## alpha-LiAlO₂, +2.25% shear strain between [0001] and [1-100]
PBE+D3 results
strain energy per atom: 0.891 meV atom⁻¹
shear stress σs: 1.662 GPa